Calculated properties

When Rh2O3(II)-type Ga₂O₃ is calculated with hybrid DFT (HSE06), the lowest zone-centre optic mode frequency (negative when imaginary) is 137.9 1/cm.
We ran PBEsol+DMFT on Co₅Ti (space group Cmmm) and found that its maximum long-time d-shell magnetic moment in the paramagnetic phase is 0.601 Bohr magnetons, its maximum equal-time d-shell moment is 1.612 Bohr magnetons and its m*/m_band is 1.906.